Calculated properties

trigonal Tl$_2$AgRhH$_6$ [P$\bar{3}$m1] by r2SCAN meta-GGA => cell volume (10 atoms) 140.8 Å³
CsLaTl2I6 [R3] by HSE06 hybrid DFT => cell volume (hexagonal axes, Z = 3) 1613 Å³
tetragonal CuSiP$_2$ [I$\bar{4}$2d] by HSE06 hybrid DFT => cell volume 286.0 Å³, number of atoms in the cell 16, volume per atom 17.88 Å³
monoclinic CsDy(C$_2$O$_4$)(SO$_4$)·H$_2$O [P2$_1$/c] by r2SCAN+rVV10 => cell volume (64 atoms) 833.9 Å³
orthorhombic sodium cobalt oxide [Pmmn] by DFT (PBE) => cell volume (8 atoms) 85.46 Å³
rhombohedral Sc$_3$Ni$_8$In [R3m] by r2SCAN meta-GGA => cell volume (hexagonal axes) 481.0 Å³, number of atoms in the cell 36
cubic neodymium disilicate [Fd$\bar{3}$m] by r2SCAN meta-GGA => cell volume 965.4 Å³, number of formula units Z 8
tetragonal KNa$_2$AsS$_4$ [I$\bar{4}$2m] by HSEsol => cell volume 407.0 Å³, number of atoms in the cell 16
triclinic C$_9$F$_5$N [P$\bar{1}$] by r2SCAN+D3(BJ) => cell volume (30 atoms) 386.7 Å³, volume per atom 12.89 Å³
tetragonal Nb$_2$In [I4/mmm] by r2SCAN meta-GGA => cell volume 116.1 Å³, number of atoms in the cell 6
Ga3AsSb2 [P63mc] by DFT-LDA => cell volume 311.1 Å³, number of formula units Z 2
MoFe2Si [I4/mmm] by DFT (PBEsol) => cell volume (Z = 2) 93.59 Å³, volume per atom 11.70 Å³
orthorhombic ordered Hg$_{0.5}$Cd$_{0.5}$O [Cmcm] by r2SCAN meta-GGA => cell volume 479.7 Å³, number of atoms in the cell 32
monoclinic ordered Ge$_{0.5}$Si$_{2.5}$P$_4$ [Pm] by PET-OMat-S (machine-learned potential) => cell volume 289.2 Å³, number of atoms in the cell 14, volume per atom 20.66 Å³
trigonal ScHf$_2$N$_3$ [P$\bar{3}$m1] by PET-OMAD-S (machine-learned potential) => cell volume 67.69 Å³, number of formula units Z 1
trigonal lutetium oxysulfide [P$\bar{3}$m1] by PBE+D3(BJ) => cell volume (Z = 1) 76.80 Å³, volume per atom 15.36 Å³
monoclinic Sc$_3$O$_4$ [P2/c] by r2SCAN meta-GGA => cell volume (Z = 2) 170.0 Å³
tetragonal VMo$_4$Si$_{10}$ [I4/mmm] by DFT (PBEsol) => cell volume 393.2 Å³, number of atoms in the cell 30
tetragonal tetrapalladium sulfide [P$\bar{4}$2$_1$c] by HSE12 => cell volume 148.0 Å³, number of formula units Z 2, volume per atom 14.80 Å³
monoclinic Ni$_2$AuAgIn$_4$ [P2/m] by PET-OMat-S (machine-learned potential) => cell volume 164.6 Å³, number of formula units Z 1
orthorhombic MoNi$_7$ [Amm2] by r2SCAN+rVV10 => cell volume (Z = 2) 174.4 Å³
monoclinic Na$_4$Y$_2$ScInS$_8$ [C2/m] by PET-OMat-S+D3(BJ) (machine-learned potential) => cell volume 671.2 Å³, number of formula units Z 2
triclinic PtVO$_3$ [P$\bar{1}$] by r2SCAN+U => cell volume (Z = 2) 117.0 Å³, volume per atom 11.70 Å³
tetragonal LaBi$_2$O$_4$Cl [P4/mmm] by PBEsol+D3(BJ)-ATM => cell volume 135.1 Å³, number of atoms in the cell 8